Calculated properties

- rhombohedral Hf3Au2N2 (#166): r2SCAN volume of the conventional unit cell (hexagonal axes) 316.3 Å³, number of atoms in the cell 21
- monoclinic RbY3Zr2O9 (#11): PBEsol volume of the unit cell 839.4 Å³, number of formula units Z 4
- tetragonal silicon diselenide (SiSe2) (#136): r2SCAN conventional cell volume 131.5 Å³, number of atoms in the cell 6, volume per atom 21.91 Å³
- orthorhombic In4PAs3 (#65): GFN1-xTB (tight binding) unit cell volume 311.5 Å³, number of atoms in the cell 16
- Sr2YSbO6 (P21/c): r2SCAN cell volume 281.2 Å³, number of atoms in the cell 20
- orthorhombic Sr2IrRhZn4 (#38): HSE06 unit cell volume (16 atoms) 348.2 Å³
- Li8AuCd3 (Cm): r2SCAN unit cell volume 418.3 Å³, number of atoms in the cell 24
- triclinic C12H8CoN8 (#2): r2SCAN+rVV10 unit-cell volume (Z = 2) 586.4 Å³